Computed values

At the r2SCAN meta-GGA level, Ta$_3$TiW$_4$ (P4/mmm, tetragonal) shows a ρ of 16.60 g/cc, a mean NN distance of 2.779 Å, a unit-cell parameter a of 3.217 Å, a unit-cell edge length c of 12.82 Å and an average distance from the Ti site to its 8 nearest neighbors of 2.766 Å.

At the r2SCAN+rVV10 with HSE06 band edges level, a film of Ca$_4$P$_2$O(001) [I4/mmm] on bismuth silicon oxide (100) [I23] shows an E$_v$(film) - E$_v$(substrate) of 1.75 eV.